Task: estimate the r2SCAN with HSE06 band edges result for a V_In center in PrInO3 (space group #62) (under the most favorable growth conditions for the defect) (remark: further charges may be stable).
Answer: E_f(q = +1, EF = E_VBM) 4.34 eV, E_f(q = 0, EF = E_VBM) 5.64 eV, E_f(q = -1, EF = E_VBM) 6.80 eV, E_f(q = -2, EF = E_VBM) 7.66 eV and E_f(q = -3, EF = E_VBM) 8.96 eV

Task: estimate the r2SCAN with spin–orbit coupling result for Co2Ni7Pt2 (space group #12).
Answer: theoretical maximum energy product 158 kJ/m³ and spin-only magnetisation 0.89 T